1. boron monoselenide (#166), under 1 GPa: LDA calculated smallest direct gap 3.118 eV
2. Ag6S2F (C2/m): r²SCAN resistivity times mean free path along worst axis 245 ×10⁻¹⁶ Ω m²